According to r²SCAN+rVV10, the mercury cadmium sulfide HgCd2S3 (Cc, #9) has a K/μ of 4.15, a longitudinal speed of sound of 3.80 km s⁻¹, a transverse elastic wave velocity vt of 1.62 km s⁻¹, an average sound velocity of 1.83 km s⁻¹, a Debye characteristic temperature of 186 K and a theoretical minimum κL of 0.46 W m⁻¹ K⁻¹.
According to r²SCAN+rVV10, Y6Bi2AsTe3 (C2/m, #12) (remark: metallic, and in good metals electrons carry most of the heat) has a K/μ of 1.67, a longitudinal speed of sound of 4.16 km s⁻¹, a transverse elastic wave velocity vt of 2.40 km s⁻¹, an average sound velocity of 2.66 km s⁻¹, a Debye characteristic temperature of 258 K and a theoretical minimum κL of 0.53 W m⁻¹ K⁻¹.
At the r2SCAN level, Ca2Pt3Ge (R-3m) (remark: metallic, and in good metals electrons carry most of the heat) shows a K/μ of 2.57, a longitudinal speed of sound of 4.21 km s⁻¹, a transverse elastic wave velocity vt of 2.13 km s⁻¹, an average sound velocity of 2.39 km s⁻¹, a Debye characteristic temperature of 269 K and a theoretical minimum κL of 0.67 W m⁻¹ K⁻¹.
At the r²SCAN+rVV10 level, C10H2F4 (P21/c, #14) shows a K/μ of 2.78, a longitudinal speed of sound of 3.38 km s⁻¹, a transverse elastic wave velocity vt of 1.67 km s⁻¹, an average sound velocity of 1.87 km s⁻¹, a Debye characteristic temperature of 246 K and a theoretical minimum κL of 0.73 W m⁻¹ K⁻¹.
At the r2SCAN level, H-type La2Si2O7 (P-1, #2) shows a K/μ of 1.95, a longitudinal speed of sound of 5.42 km s⁻¹, a transverse elastic wave velocity vt of 2.99 km s⁻¹, an average sound velocity of 3.34 km s⁻¹, a Debye characteristic temperature of 420 K and a theoretical minimum κL of 1.1 W m⁻¹ K⁻¹.
According to r2SCAN, the silver cadmium oxide AgCdO2 (C2/m, #12) has a K/μ of 3.70, a longitudinal speed of sound of 4.63 km s⁻¹, a transverse elastic wave velocity vt of 2.06 km s⁻¹, an average sound velocity of 2.33 km s⁻¹, a Debye characteristic temperature of 295 K and a theoretical minimum κL of 0.88 W m⁻¹ K⁻¹.
At the r2SCAN level, the Ca-Mg-Cu compound CaMgCu2 (R-3m, #166) (remark: metallic, and in good metals electrons carry most of the heat) shows a K/μ of 2.32, a longitudinal speed of sound of 4.27 km s⁻¹, a transverse elastic wave velocity vt of 2.23 km s⁻¹, an average sound velocity of 2.49 km s⁻¹, a Debye characteristic temperature of 270 K and a theoretical minimum κL of 0.64 W m⁻¹ K⁻¹.
At the r2SCAN level, the Pr-Mn-Sn compound Pr3Mn4Sn4 (Immm, #71) (remark: metallic, and in good metals electrons carry most of the heat) shows a K/μ of 1.51, a longitudinal speed of sound of 4.31 km s⁻¹, a transverse elastic wave velocity vt of 2.55 km s⁻¹, an average sound velocity of 2.83 km s⁻¹, a Debye characteristic temperature of 291 K and a theoretical minimum κL of 0.63 W m⁻¹ K⁻¹.
At the r2SCAN level, Zr4GeC2Sb (P-6m2) (remark: metallic, and in good metals electrons carry most of the heat) shows a K/μ of 2.08, a longitudinal speed of sound of 5.86 km s⁻¹, a transverse elastic wave velocity vt of 3.17 km s⁻¹, an average sound velocity of 3.54 km s⁻¹, a Debye characteristic temperature of 408 K and a theoretical minimum κL of 1.0 W m⁻¹ K⁻¹.
According to r2SCAN, the Sr-Pd-Au compound Sr2PdAu (P21/m, #11) (remark: metallic, and in good metals electrons carry most of the heat) has a K/μ of 2.07, a longitudinal speed of sound of 3.18 km s⁻¹, a transverse elastic wave velocity vt of 1.72 km s⁻¹, an average sound velocity of 1.92 km s⁻¹, a Debye characteristic temperature of 188 K and a theoretical minimum κL of 0.40 W m⁻¹ K⁻¹.
According to r2SCAN, the scandium iron gallium germanide Sc3FeGa3Ge2 (P-62m, #189) (remark: metallic, and in good metals electrons carry most of the heat) has a K/μ of 1.43, a longitudinal speed of sound of 5.66 km s⁻¹, a transverse elastic wave velocity vt of 3.41 km s⁻¹, an average sound velocity of 3.77 km s⁻¹, a Debye characteristic temperature of 437 K and a theoretical minimum κL of 1.1 W m⁻¹ K⁻¹.
At the r2SCAN level, the Mg-Ni-Sn compound Mg2NiSn2 (C2/m, #12) (remark: metallic, and in good metals electrons carry most of the heat) shows a K/μ of 3.96, a longitudinal speed of sound of 3.74 km s⁻¹, a transverse elastic wave velocity vt of 1.62 km s⁻¹, an average sound velocity of 1.83 km s⁻¹, a Debye characteristic temperature of 199 K and a theoretical minimum κL of 0.52 W m⁻¹ K⁻¹.
According to r2SCAN, the Ca-La-Ni-Al compound Ca2LaNi4Al2 (C2/m, #12) (remark: metallic, and in good metals electrons carry most of the heat) has a K/μ of 2.56, a longitudinal speed of sound of 4.65 km s⁻¹, a transverse elastic wave velocity vt of 2.36 km s⁻¹, an average sound velocity of 2.64 km s⁻¹, a Debye characteristic temperature of 295 K and a theoretical minimum κL of 0.73 W m⁻¹ K⁻¹.
According to r²SCAN+rVV10, C2H10F10N2Np2 (C2/c, #15) has a K/μ of 2.46, a longitudinal speed of sound of 4.27 km s⁻¹, a transverse elastic wave velocity vt of 2.20 km s⁻¹, an average sound velocity of 2.46 km s⁻¹, a Debye characteristic temperature of 349 K and a theoretical minimum κL of 1.1 W m⁻¹ K⁻¹.
At the r2SCAN level, TiSn4O10 (P-1) shows a K/μ of 2.08, a longitudinal speed of sound of 7.36 km s⁻¹, a transverse elastic wave velocity vt of 3.98 km s⁻¹, an average sound velocity of 4.44 km s⁻¹, a Debye characteristic temperature of 582 K and a theoretical minimum κL of 1.6 W m⁻¹ K⁻¹.
At the r²SCAN+rVV10 level, the potassium dysprosium chloride KDy2Cl7 (P21/c, #14) shows a K/μ of 3.04, a longitudinal speed of sound of 2.81 km s⁻¹, a transverse elastic wave velocity vt of 1.34 km s⁻¹, an average sound velocity of 1.51 km s⁻¹, a Debye characteristic temperature of 150 K and a theoretical minimum κL of 0.34 W m⁻¹ K⁻¹.